Computed values

β-TiAl2O5 was studied in DFT (r2SCAN), where its bulk modulus B_0 equals 203 GPa.
Within DFT (r2SCAN), orthorhombic Al4IrLa (Pmma, #51) is found to have a real dielectric function ε_1(633 nm) of 4.4 and an ε″(633 nm) of 29.
Within DFT (r2SCAN), tetragonal ZrHfGe2O8 (I-4m2, #119) is found to have a distance to the convex hull of 21 meV atom⁻¹, an E_coh of 6.34 eV/atom, a mass density of 6.43 g/cm^3 and an energy of formation including the spin-orbit interaction of -2.792 eV/atom.
Within DFT (PBEsol), tetragonal ReNaN2F (P4/mmm, #123) is found to have a formation energy per atom of -0.60 eV/atom.
tetragonal TaP (I41md, #109) was studied in HSE06 + SOC, where its undoped Seebeck coefficient at room temperature equals -1 μV/K, its undoped Seebeck coefficient at 600 K equals -11 μV/K and its undoped Seebeck coefficient at 900 K equals -19 μV/K.
Within r2SCAN+rVV10, bismuth(01-12) deposited on aluminum nitride (11-20), lattice match 2 (remark: this method failed a lab check: work of separation) is found to have a separation work of 0.530 J m⁻².
Ca(XeF2)4(AsF6)2 (P21) was studied in r2SCAN+rVV10, where its As 4s orbital occupancy per atom equals 0.6, its occupied As 4s band center relative to the valence band maximum equals -9.02 eV, its As 4p orbital occupancy per atom equals 0.9, its occupied As 4p band center relative to the valence band maximum equals -5.23 eV, its Xe 5p orbital occupancy per atom equals 4.6 and its occupied Xe 5p band center relative to the valence band maximum equals -2.00 eV.
monoclinic CaGe3Se4 (Pm, #6) was studied in r2SCAN shifted to the HSE06 gap, where its n at 589 nm along the indicatrix axis 45° from the crystallographic c axis equals 4.08, its refractive index at 589 nm for light polarized at 44° to a equals 4.36 and its RI at 589 nm (along b) equals 4.78.
a-Ta0.35La0.34Hf0.31O2.005 was studied in r2SCAN+rVV10 (remark: a learned potential made the glass), where its harmonic c_V at 100 K equals 0.134 J g⁻¹ K⁻¹, its harmonic c_V at 150 K equals 0.192 J g⁻¹ K⁻¹, its harmonic c_V at 200 K equals 0.236 J g⁻¹ K⁻¹, its harmonic c_V at 250 K equals 0.269 J g⁻¹ K⁻¹, its harmonic c_V at room temperature equals 0.293 J g⁻¹ K⁻¹ and its harmonic c_V at 400 K equals 0.323 J g⁻¹ K⁻¹.
orthorhombic Zn4Cu5Sr2 (Fmmm, #69) was studied in DFT (r2SCAN), where its principal EFG component V_zz at the Sr site equals 4.56 ×10²¹ V/m², its Sr-site field-gradient asymmetry parameter equals 0.49, its magnitude of the Sr quadrupole coupling constant equals 33.6 MHz, its max. NQR freq. (Sr) equals 5.49 MHz, its principal EFG component V_zz at the Zn site equals -4.32 ×10²¹ V/m² and its Zn-site field-gradient asymmetry parameter equals 0.47.
In4Al2AsPSb4 (C2) (at 1 GPa) was studied in DFT (r2SCAN), where its frequency of the lowest Γ-point optical mode (negative values denote imaginary frequencies) equals 39.90 cm^-1.
Within rVV10, monoclinic Ir2ZrSSe5 (Cm, #8) is found to have a frequency of the lowest Γ-point optical mode (negative values denote imaginary frequencies) of 62.63 cm^-1.
Within DFT (r2SCAN), orthorhombic In6YSr5 (Immm, #71) is found to have a 11 component of the elastic stiffness tensor in Voigt notation of 71.2 GPa, a 12 component of the elastic stiffness tensor in Voigt notation of 23.6 GPa, a 13 component of the elastic stiffness tensor in Voigt notation of 7.9 GPa, a 22 component of the elastic stiffness tensor in Voigt notation of 57.3 GPa, a 23 component of the elastic stiffness tensor in Voigt notation of 25.5 GPa and a 33 component of the elastic stiffness tensor in Voigt notation of 71.3 GPa.
Ni14GeSi (P4/mmm) was studied in r2SCAN + SOC, where its spin magnetisation equals 0.53 T.
RbLi2Mg2F7 (I4/mmm) was studied in r2SCAN shifted to the HSE06 gap, where its energy at which direct absorption first reaches 1 per micrometre equals 10.05 eV, its calculated offset of the absorption onset above the band gap equals 0.33 eV, its energy at which direct absorption first reaches 10 per micrometre equals 10.51 eV, its direct optical absorption coefficient α at λ = 589 nm equals 0.00 per μm and its ideal solar cell efficiency for a 0.5 μm thick absorber with direct absorption only equals 0.0 %.
monolayer HfSe2 on TiS2 was studied in r2SCAN+rVV10, where its work of separation without relaxation equals 0.252 J m⁻², its monolayer–substrate separation equals 3.31 Å, its WF of the contact equals 5.98 eV and its VL shift on addition of the two-dimensional layer equals -0.166 eV.